Computed values

| Crystal | Symmetry | System | Method | Result |
|---|---|---|---|---|
| CsPt2S3 | R-3m | - | r2SCAN+rVV10 | band gap pressure coefficient -23.8 meV/GPa; calculated band gap volume deformation potential 0.85 eV; calculated derivative of the smallest direct gap with respect to ln V 0.97 eV; K 35.5 GPa |
| orthorhombic Y2In3Sn | #25 | - | r2SCAN | C11 85.5 GPa; C12 45.0 GPa; C13 45.0 GPa; C22 81.5 GPa; C23 61.3 GPa; C33 92.3 GPa |
| tetragonal LaYO2Te(100) | #107 | 4.0 Å slab | PBEsol | γ_surf 0.77 J m-2 |
| bismuthinite (bismuth sulfide) | - | sulfur antisite on the bismuth site (SBi), 4c site (0.01, 0.25, 0.17), most favorable growth conditions for this defect | r2SCAN+rVV10 with HSE06 band edges | E_f(q = +1, EF = E_VBM) 0.05 eV; E_f(q = 0, EF = E_VBM) 1.22 eV; E_f(q = -1, EF = E_VBM) 1.94 eV |